Simulation summary

We ran DFT (r2SCAN) on the Mössbauer hyperfine parameters of 197Au in BaSrPdAu [F-43m, no. 216] and found that its quadrupole splitting (QS) at the Au site is 0.00 mm/s.
When the Mössbauer hyperfine parameters of 197Au in LaPtAuIn [F-43m, no. 216] is calculated with DFT (r2SCAN), the quadrupole splitting (QS) at the Au site is 0.00 mm/s.